Crystal	Space group	Method	Cell volume (Z = 1) [Å³]	Volume per atom [Å³]
Mg4SO3	Pm-3m, No. 221	revTPSS	94.55	11.82